When TiNi2 (Fd-3m) is calculated with PET-OMat-S (machine-learned potential), the volume of the conventional unit cell is 299.1 Å³ and the number of formula units Z is 8.

We ran r2SCAN meta-GGA on monoclinic Ca2 Ge1 Zn5 (P2₁/m, no. 11) and found that its conventional cell volume (16 atoms) is 298.4 Å³ and its volume per atom is 18.65 Å³.

We ran revPBE+D3 on Cu₂MnAl Heusler alloy (Fm3̄m, no. 225) and found that its conventional cell volume is 196.0 Å³ and its number of atoms in the cell is 16.

When tetragonal Mn2 Pt3 (I4/mmm, no. 139) is calculated with r2SCAN meta-GGA (remark: not the ground state), the cell volume (Z = 2) is 150.3 Å³.

We ran DFT (PBEsol) on tetragonal Cu1 Ge2 Y1 Zn1 (I4mm, no. 107) and found that its conventional cell volume is 174.9 Å³ and its number of formula units Z is 2.

When trigonal Hg1 S2 Zn1 (P3m1, no. 156) is calculated with DFT (PBE), the unit cell volume is 93.67 Å³ and the number of formula units Z is 1.

When AuNiP (P4/nmm) is calculated with revTPSS, the volume of the conventional unit cell (Z = 2) is 83.53 Å³.

When orthorhombic Hf2 N3 Ru1 (Immm, no. 71) is calculated with HISS, the cell volume V is 132.1 Å³, the number of formula units Z is 2 and the volume per atom is 11.01 Å³.

We ran r2SCAN meta-GGA on tetragonal Ge1 P2 Pb1 (I4̄2d, no. 122) and found that its volume of the conventional unit cell (16 atoms) is 383.2 Å³ and its volume per atom is 23.95 Å³.

When orthorhombic Ag1 Cu1 In1 (Imma, no. 74) is calculated with PW91, the unit cell volume (Z = 4) is 215.3 Å³.

When cubic As1 Cl3 Sr3 (Pm3̄m, no. 221) is calculated with HSE06 hybrid DFT, the unit cell volume (Z = 1) is 227.1 Å³ and the volume per atom is 32.44 Å³.

When tetragonal Ge1 Mo1 Si1 (I4mm, no. 107) is calculated with MACE-MPA-0 (machine-learned potential), the unit cell volume (6 atoms) is 86.85 Å³ and the volume per atom is 14.48 Å³.

When Al (Fm-3m) is calculated with DFT (PBEsol), the cell volume is 64.59 Å³, the number of atoms in the cell is 4 and the volume per atom is 16.15 Å³.

We ran rVV10 on skutterudite RhSb₃ and found that its unit cell volume (32 atoms) is 851.8 Å³.

We ran r2SCAN meta-GGA on monoclinic As3 K1 Si8 (C2/m, no. 12) and found that its unit-cell volume is 1133 Å³ and its number of atoms in the cell is 48.

When tetragonal Cd1 Ce1 O8 P2 (I4̄m2, no. 119) is calculated with r2SCAN meta-GGA, the cell volume V is 294.0 Å³ and the number of formula units Z is 2.